Computed values

Hf3Si3N8 [No. 166] by MACE-MPA-0 (machine-learned potential) → unit cell volume (hexagonal axes, 42 atoms) 460.0 Å³